{"compound": "In4NAs2P", "space_group": "P3m1", "method": "PET-MAD-S 1.6 (machine-learned potential)", "unit cell volume [Å³]": 193.7, "number of atoms in the cell": 8}
{"compound": "Cu4Te3S", "space_group": "Pmn2_1", "method": "DFT (r2SCAN)", "unit cell volume (16 atoms) [Å³]": 362.6, "volume per atom [Å³]": 22.66}
{"compound": "NiSi3P3", "space_group": "P21", "method": "DFT (r2SCAN)", "unit cell volume [Å³]": 444.6, "number of formula units Z": 4, "volume per atom [Å³]": 15.88}
{"compound": "intermetallic MnAu2Ga", "space_group": "Fm-3m", "method": "DFT (r2SCAN)", "unit cell volume [Å³]": 263.1, "number of atoms in the cell": 16}
{"compound": "Ti3AgGa2", "space_group": "P4/mmm", "method": "DFT (r2SCAN)", "unit cell volume (6 atoms) [Å³]": 95.21, "volume per atom [Å³]": 15.87}
{"compound": "palladium boride (PdB3)", "space_group": "P-6m2", "method": "MS-B86bl", "unit cell volume (Z = 1) [Å³]": 34.65}
{"compound": "BiTh2ON", "space_group": "P4_2/mmc", "method": "r2SCANh", "unit cell volume (10 atoms) [Å³]": 216.5}
{"compound": "intermetallic GdNiBi2", "space_group": "P4/nmm", "method": "DFT (r2SCAN)", "unit cell volume (Z = 2) [Å³]": 194.8}
{"compound": "yttrium hafnium nitride (Y4HfN5)", "space_group": "I4/m", "method": "DFT (r2SCAN)", "unit cell volume (Z = 2) [Å³]": 277.7}
{"compound": "CdI2-type CaI2", "space_group": "P-3m1", "method": "r2SCAN+D3(BJ)", "unit cell volume [Å³]": 121.4, "number of atoms in the cell": 3, "volume per atom [Å³]": 40.48}
{"compound": "CsKAuP", "space_group": "P21/m", "method": "r2SCAN+D3(BJ)-ATM", "unit cell volume (8 atoms) [Å³]": 247.6}
{"compound": "S", "space_group": "Cmcm", "method": "vdW-DF", "unit cell volume [Å³]": 217.7, "number of atoms in the cell": 8}